First-principles data

Compound	Space group	Theory	Result
tetragonal AsGaNi4Pd	P4/mmm, No. 123	isotropic Eliashberg theory in PBEsol	superconducting temperature by isotropic Eliashberg theory 0.0 K
anticotunnite Li2S	-	HSE06	computed band gap 4.9 eV
orthorhombic C2Os	Pmmn, No. 59	r2SCAN	density 10.60 g/cm³; mean distance to the nearest neighbour 1.604 Å; lattice constant a 2.778 Å; lattice constant b 4.136 Å; lattice constant c 5.840 Å; mean distance from the C site to its 3 nearest neighbours 1.824 Å
rhombohedral BrKO3	R3m, No. 160	PBEsol	elastic constant C44 15.36 GPa; Poisson's ratio (Hill average) 0.218; longitudinal speed of sound in a polycrystal 3.431 km/s; transverse speed of sound in a polycrystal 2.060 km/s; elastic Debye temperature 265.8 K
BiPaO4	P4/mmm	r²SCAN, harmonic	lowest optical phonon at Γ (negative if imaginary) by r2SCAN 80 cm⁻¹; highest phonon at Γ without the LO shift by r2SCAN 584 cm⁻¹; lowest phonon among the waves that double the cell (negative if imaginary) by r2SCAN 14 cm⁻¹; most imaginary phonon (negative, or 0 if there is none) by r2SCAN 0 cm⁻¹; top of the phonon spectrum by r2SCAN 638 cm⁻¹; mean phonon frequency by r2SCAN 278 cm⁻¹
NaLi2Bi	Fm-3m	PET-OMat-S (machine-learned potential)	mean lattice thermal conductivity at 300 K 1.708 W/(m K); mean lattice thermal conductivity at 300 K with a single isotope of each element 1.725 W/(m K)
hexagonal AuGaLa	P63/mmc, No. 194	PBEsol	formation energy -0.8 eV/atom
tetragonal CNb2Si2Y	P4/mmm, No. 123	r²SCAN+rVV10	density 5.63 g/cm³; energy above competing phases 182 meV/atom; cohesive energy 6.49 eV/atom; states at Fermi level 0.41 per eV per atom